First-principles data

formula	space group	functional	total magnetic moment per formula unit [μB]
Ir2La	No. 227	r2SCAN+rVV10	0.00